B2 ScAg in Pm-3m by HSE06 hybrid DFT -> conventional cell volume 40.46 Å³, number of formula units Z 1
Mo₂Ir in Cmcm by r2SCAN+rVV10 -> volume of the conventional unit cell (Z = 4) 180.6 Å³, volume per atom 15.05 Å³
CaV₂Ga₄ in I4/mmm by r2SCAN meta-GGA -> cell volume 227.2 Å³, number of formula units Z 2
ScPdIn₂ in C2/m by PET-MAD-S 1.6 (machine-learned potential) -> volume of the unit cell (Z = 4) 322.6 Å³
Ga₃VO₇ in R3m by PET-OMat-S (machine-learned potential) -> cell volume V (hexagonal axes) 411.7 Å³, number of formula units Z 3, volume per atom 12.48 Å³
BaCdS₂ in I4̄2d by HSEsol -> conventional cell volume (16 atoms) 433.9 Å³
WAs₂O₇ in P2₁ by r2SCAN+U -> unit cell volume (Z = 2) 306.6 Å³, volume per atom 15.33 Å³
Cu₂In₂SO₃ in Cm by DFT (PBEsol) (remark: doubtful: the cells may differ in a second way, such as a distortion that only some of them made, so their differences needn't come from the stated change) -> unit cell volume 231.6 Å³, number of formula units Z 2
shandite-type Ni₃Pb₂Se₂ by r2SCAN meta-GGA -> cell volume V (hexagonal axes, 21 atoms) 394.3 Å³
Co2AuAl4 in Imm2 by HSE06 hybrid DFT -> volume of the unit cell 189.5 Å³, number of formula units Z 2
CsCl₃ in R3̄m by r2SCAN meta-GGA -> conventional cell volume (hexagonal axes, 12 atoms) 592.1 Å³
BaTaNO₂ in Imma by HSE06 hybrid DFT -> unit cell volume 274.6 Å³, number of atoms in the cell 20
Sr₂SeTe in P4/nmm by optB88-vdW -> volume of the unit cell (8 atoms) 315.5 Å³, volume per atom 39.44 Å³
Mg5SSe4 in Immm by r2SCAN meta-GGA -> unit-cell volume 396.2 Å³, number of formula units Z 2
BaCa₃Au₆Cu₂ in R3m by MACE-MPA-0 (machine-learned potential) -> unit-cell volume (hexagonal axes) 781.7 Å³, number of formula units Z 3
CdIn₂S₄ in I4/m by HSE06 hybrid DFT -> cell volume 375.5 Å³, number of formula units Z 2, volume per atom 26.82 Å³
CuHg₂AlSe₄ in I4̄ by r2SCAN+rVV10 -> unit cell volume 397.4 Å³, number of formula units Z 2, volume per atom 24.84 Å³
MgZn₅S₆ in P3m1 by PET-OMat-S (machine-learned potential) -> unit cell volume 248.1 Å³, number of formula units Z 1
PtPd₂Si₂ in P4/mbm by r2SCAN meta-GGA -> unit-cell volume (Z = 2) 143.1 Å³
half-Heusler TiNiSn by DFT (PBE) -> unit cell volume (Z = 4) 209.8 Å³
KScO₂ in P6₃/mmc by SevenNet-0 (machine-learned potential) -> volume of the conventional unit cell 112.5 Å³, number of formula units Z 2
Sm3InS6 in Pnnm by r2SCAN meta-GGA -> unit cell volume 898.8 Å³, number of formula units Z 4
HgPbSn₂Te₄ in P2/m by r2SCAN+SOC -> volume of the conventional unit cell 254.3 Å³, number of atoms in the cell 8
TaCo₆Si₆ in P6/mmm by PET-OMat-S (machine-learned potential) -> unit-cell volume (13 atoms) 153.5 Å³